formula & symmetry & method & Tc (iso. Eliashberg, r2SCAN) [K] \\
\hline
Sr3Hg2 & P4/mbm & isotropic Eliashberg theory in r2SCAN & 0.2 \\
BeGa2Mo & I4/mmm, tetragonal & isotropic Eliashberg theory in r2SCAN & 0.0 \\